formula & symmetry & method & result \\
\hline
Ir2GeSi & P21/c & r²SCAN & states at the Fermi level per eV per atom of its element (Ir 5d) 0.50; states at the Fermi level per eV per atom of its element (Ge 4s) 0.039; states at the Fermi level per eV per atom of its element (Ge 4p) 0.23; states at the Fermi level per eV per atom of its element (Si 3p) 0.18 \\
Ti₃NbMn & C2/m & r²SCAN & states at the Fermi level per eV per atom of its element (Ti 3d) 0.96; states at the Fermi level per eV per atom of its element (Nb 4d) 1.01; states at the Fermi level per eV per atom of its element (Mn 3d) 0.41 \\
Zr₄Fe & I4/m & r²SCAN & states at the Fermi level per eV per atom of its element (Zr 4d) 1.07; states at the Fermi level per eV per atom of its element (Fe 3d) 0.65 \\
Sc₃AuSi₃ & C2/m & r²SCAN & states at the Fermi level per eV per atom of its element (Sc 3d) 0.75; states at the Fermi level per eV per atom of its element (Au 5d) 0.089; states at the Fermi level per eV per atom of its element (Si 3p) 0.15 \\